Simulation summary

| Compound | Method | Remark | Result |
|---|---|---|---|
| LaZn(110) grown on GaP(110) | r2SCAN+rVV10 | this method failed a lab check: work of separation | work of separation 2.15 J/m^2 |
| P63/mmc InSe(0001) on R-3m NaTmS2(0001) | r2SCAN+rVV10 | - | work of separation 0.30 J/m^2; shortest interfacial contact distance 3.18 Å; interface dipole 0.85 eV |
| TaAs(103) grown on Bi$_{2}$In$_{4}$S$_{9}$(100) | r2SCAN+rVV10 | this method failed a lab check: work of separation | work of separation 0.46 J/m^2 |
| NiO(100) grown on FeSe$_{2}$(101) | r2SCAN+rVV10 | - | work of separation 0.912 J/m^2; shortest interfacial contact distance 2.62 Å; interface dipole 0.126 eV |
| BaGeO$_{3}$(001) grown on SrBi$_{2}$O$_{4}$(100) | r2SCAN+rVV10 | - | work of separation 0.395 J/m^2; shortest interfacial contact distance 2.75 Å; interface dipole 0.00370 eV |
| ZrRh$_{3}$(100) grown on BaMoO$_{3}$(100) | r2SCAN+rVV10 | - | work of separation 3.61 J/m^2; shortest interfacial contact distance 2.02 Å; Φ(ZrRh$_{3}$) − Φ(BaMoO$_{3}$) 1.26 eV |
| Fd-3m Si(100) on Cmcm NaAlF4(010) | r2SCAN+rVV10 | - | work of separation 0.15 J/m^2; shortest interfacial contact distance 3.08 Å; interface dipole 0.68 eV |
| TaN-ended ε-TaN-type TaN(0001)–Cr(110) interface | r2SCAN+rVV10 | - | work of separation 3.56 J/m^2; work of adhesion (limited to the metal's work of cohesion) 3.56 J/m^2; contact angle (CA) 82.2 degrees; separation between the metal and substrate slabs 1.74 Å |
| BaZrN$_{2}$(001) grown on PtS$_{2}$(0001) | r2SCAN+rVV10 | - | work of separation 0.65 J/m^2; shortest interfacial contact distance 3.32 Å; interface dipole -2.57 eV |
| Mo$_{2}$N(001) grown on NdB$_{6}$(111) | r2SCAN+rVV10 | - | work of separation 2.24 J/m^2; shortest interfacial contact distance 1.60 Å; Φ(Mo$_{2}$N) − Φ(NdB$_{6}$) -0.414 eV |
| Zr(0001) on TaB(101) (CrB structure) | r2SCAN+rVV10 | - | work of separation 4.29 J/m^2; work of adhesion (limited to the metal's work of cohesion) 3.90 J/m^2; contact angle (CA) 0 degrees; separation between the metal and substrate slabs 1.85 Å |
| Na(110) grown on Cr$_{3}$C(010), coincidence cell 3 | r2SCAN+rVV10 | - | work of separation 1.60 J/m^2; shortest interfacial contact distance 2.89 Å; Φ(Na) − Φ(Cr$_{3}$C) -1.82 eV |
| BaF$_{2}$(111) grown on GdTaO$_{4}$(010) | r2SCAN+rVV10 | - | work of separation 0.857 J/m^2; shortest interfacial contact distance 2.20 Å; interface dipole -1.09 eV |
| ZrMo$_{2}$O$_{8}$(20$\bar{1}$) grown on CdCl$_{2}$(0001) | r2SCAN+rVV10 | - | work of separation 0.18 J/m^2; shortest interfacial contact distance 2.93 Å; interface dipole 0.10 eV |
| NaBr(100) grown on SnO$_{2}$(110) | r2SCAN+rVV10 | - | work of separation 0.610 J/m^2; shortest interfacial contact distance 2.27 Å; interface dipole -1.66 eV |
| BeS(100) grown on LiNbO$_{2}$(0001) | r2SCAN+rVV10 | - | work of separation 1.58 J/m^2; shortest interfacial contact distance 1.56 Å; interface dipole 3.43 eV |